Calculations on Ra2TiTaO6 (space group I4/mmm) with HSE06 yield a calculated least direct gap of 1.84 eV and a calculated band gap with spin-orbit coupling of 1.76 eV.

With r2SCAN, we obtain for Ta on La's site in amorphous LaAlO3 (mean over sites) (remark: the same calculation in HSE06 failed its lab check; a learned potential made the glass) a transition level above valence band (+2/+1) of 3.19 eV, a transition level above valence band (+1/0) of 3.54 eV, a transition level above valence band (0/-1) of 3.81 eV, a transition level above valence band (+2/0) of 3.36 eV and a transition level above valence band (+1/-1) of 3.67 eV.

Calculations on the (10-11) facet of Ir3Se8 (space group R-3) (terminated by 2 Se over Ir) with r2SCAN yield a work function of 5.36 eV.

With WC, we obtain for KAlS2 (space group R-3m) a lowest optical phonon at the zone centre (negative if imaginary) of 116.6 cm⁻¹.

Calculations on Pnma TiSi(110) on I-42d AgAlTe2(110) with r²SCAN+rVV10 (remark: this method failed a lab check: work of separation) yield a work of separation of 1.09 J/m².

With PET-OMAD-S+D3(BJ) (machine-learned potential), we obtain for SnBrI3 (space group P21) (under an applied pressure of 2 GPa) a lowest optical phonon at the zone centre (negative if imaginary) of 15.52 cm⁻¹.

With r²SCAN+rVV10 with HSE06 band edges, we obtain for a Sc-on-Sb antisite defect (ScSb) in CuScSb2S5 (space group Cmc21) (4a site at x = 0, y = 0.35, z = 0.78, growth conditions giving the lowest defect formation energy) a formation energy with Fermi level in mid gap of 0.66 eV.

Calculations on Sc3CrB7 (space group Cmcm) with r2SCAN yield a states at the Fermi level of 0.19 per eV per atom.

With SevenNet-l3i5+D3(BJ) (machine-learned potential), we obtain for Cd6SeS3Te2 (space group C2) a shear modulus (Hill average) of 12.27 GPa, a Young's modulus (Hill average) of 34.08 GPa, a highest zone-centre vibration of the computed cell of 265.7 cm⁻¹, an energy of mixing from Cd3Se2Te and Cd3S2Te in the I-4m2 structure of 0.308 meV/atom, a Poisson's ratio (Hill average) of 0.389 and a longitudinal speed of sound in a polycrystal of 3.556 km/s.

Calculations on Sc3AsS2Se4 (space group Cm) with HSEsol yield a calculated band gap of 1.44 eV.

With r2SCAN, we obtain for BaMgB2O5 (space group P21/c) (T = 300 K) a lattice thermal conductivity (a) of 1.5 W/(m K), a lattice thermal conductivity (b) of 2.2 W/(m K) and a lattice thermal conductivity (c) of 1.7 W/(m K).

With r2SCAN, we obtain for ThGeN (space group P21/m) a states at the Fermi level per eV per atom of its element (Th 6d) of 0.12, a states at the Fermi level per eV per atom of its element (Th 5f) of 0.14, a states at the Fermi level per eV per atom of its element (Ge 4s) of 0.025, a states at the Fermi level per eV per atom of its element (Ge 4p) of 0.61 and a states at the Fermi level per eV per atom of its element (N 2p) of 0.098.

With PBEsol, we obtain for GaAl2P2Sb (space group I-4m2) a lowest optical phonon at the zone centre (negative if imaginary) of 71.32 cm⁻¹.

Calculations on NaLi3Sn3O8 (space group R-3m) (temperature: 300) with Boltzmann equation in PET-MAD, on a structure that the potential relaxed and DFT didn't yield a share of the lattice thermal conductivity that is tunnelling between modes at 300 K by the Boltzmann equation in a learned potential of 19.32 %, a share of the heat-carrying phonons' scattering that is by four-phonon collisions at 300 K by the Boltzmann equation in a learned potential of 11.0 %, a free path beyond which half of the heat is carried at 300 K by the Boltzmann equation in a learned potential of 9.8 nm, a lattice thermal conductivity along a at 300 K by the Boltzmann equation in a learned potential of 2.82 W/(m K), a lattice thermal conductivity along b at 300 K by the Boltzmann equation in a learned potential of 2.82 W/(m K) and a lattice thermal conductivity along c at 300 K by the Boltzmann equation in a learned potential of 2.20 W/(m K).

Calculations on Ca2La4Hf2ON (space group I4/mmm) with HSE06 yield a density of states within about 0.2 eV of the Fermi level of 0.876 states/eV per atom.

Calculations on Pd2Si (space group Pnma) with r2SCAN yield a shear modulus of 45.9 GPa, a Young's modulus of 127 GPa, a Poisson ratio of 0.39, a density of 9.39 g/cm³, a hydrostatic bulk modulus of 184 GPa and a universal anisotropy index of 2.2. As measured, Pd2Si (P-62m) has a density of 9.59 g/cm³.